Calculated properties

1. BaMg4Sn2Si (P4/mmm): hybrid DFT (HSE06) cell volume 210.0 Å³, number of formula units Z 1
2. La8Rh3Ir (Cm): DFT (r2SCAN) unit-cell volume 762.5 Å³, number of atoms in the cell 24
3. N2H7I (Pbcn): r2SCAN+rVV10 unit cell volume 508.8 Å³, number of formula units Z 4, volume per atom 12.72 Å³
4. Sc2O (I41/amd): OFR2 conventional cell volume (Z = 4) 183.8 Å³, volume per atom 15.32 Å³